According to r2SCAN, Sc2IrAg [Fm-3m, #225] has a volume of 18.0 Å³/atom.
At the r2SCAN+U level, NiScF5 [C2/c] shows a rms displacement along one axis at 0 K (Ni) of 0.039 Å, a rms displacement along one axis at 0 K (Sc) of 0.042 Å and a rms displacement along one axis at 0 K (F) of 0.066 Å.